DFT results

| Crystal | Symmetry | System | Functional | Remark | Result |
|---|---|---|---|---|---|
| triclinic LiBr₇ | P-1 | - | r2SCAN+rVV10 | - | gap slope with pressure -151 meV/GPa; computed gap slope with log volume 1.73 eV; computed least direct gap slope with log volume 1.68 eV; hydrostatic bulk modulus 11.5 GPa |
| CaFe2O4-type CaCo₂O₄ | - | Coᵢ center | r2SCAN with HSE06 band edges | - | transition level above valence band (+1/0) 2.11 eV; transition level below conduction band (+1/0) 1.44 eV |
| rhombohedral In₃AlSe₆ | R3 | biaxially strained by +1.5% in the (0001) plane, cell otherwise fixed | SevenNet-0 (machine-learned potential) | - | energy relative to the unstrained cell 4.829 meV/atom; mean in-plane stress, positive in tension 1.955 GPa |
| monoclinic ZrTiGe₄O₁₂ | C2 | neutral Liᵢ center, 36-atom supercell, elemental reference states | AM05 | doubtful: it includes the strain energy of another functional's geometry | formation energy -1.31 eV |
| orthorhombic C₂H₃P₅O₂ | P2₁2₁2₁ | - | optB86b-vdW | - | hole mass (harmonic mean over directions) 2.084 m_e |
| cubic Sc₃AlO₆ | Ia-3 | - | r2SCAN+rVV10 | - | computed band gap 3.65 eV |
| orthorhombic CoTi₂WN₅ | Cmc2₁ | - | r2SCAN | - | density 6.99 g/cm³; cohesive energy 6.03 eV/atom |
| GdYAl | Pnma | - | r2SCAN | - | density 5.61 g/cm³; energy above competing phases 11 meV/atom; cohesive energy 4.24 eV/atom; states at Fermi level 0.49 per eV per atom |
| triclinic TlPTeO₅ | P-1 | - | r2SCAN | - | field gradient Vzz (Tl) 10.5 ×10²¹ V/m²; field gradient's asymmetry (Tl) 0.07; field gradient Vzz (P) -3.14 ×10²¹ V/m²; field gradient's asymmetry (P) 0.39; field gradient Vzz (Te) -59.6 ×10²¹ V/m²; field gradient's asymmetry (Te) 0.25 |
| anatase TiO2 | I41/amd | Nb on Ti's site next to Y on Ti's site | HSE06 | the host may rearrange around Nb_Ti–Y_Ti(+2) | net spin moment (charge +2) 2 μB |
| hexagonal YScB₄ | P6/mmm | temperature: 300 | Boltzmann equation in PET-MAD, on a structure that the potential relaxed and DFT didn't | - | mean lattice thermal conductivity at 300 K by the Boltzmann equation in a learned potential 47.93 W/(m K); lattice thermal conductivity in its best direction at 300 K by the Boltzmann equation in a learned potential 51.14 W/(m K); lattice thermal conductivity in its worst direction at 300 K by the Boltzmann equation in a learned potential 41.50 W/(m K); ratio of the best direction's lattice thermal conductivity to the worst's at 300 K by the Boltzmann equation in a learned potential 1.23; mean lattice thermal conductivity with one isotope of each element at 300 K by the Boltzmann equation in a learned potential 53.80 W/(m K); mean width of the phonons, as a share of their frequency, at 300 K by the Boltzmann equation in a learned potential 0.40 % |
| tetragonal BaPt₄In₆ | I-42m | - | r2SCAN | - | bulk modulus 98 GPa |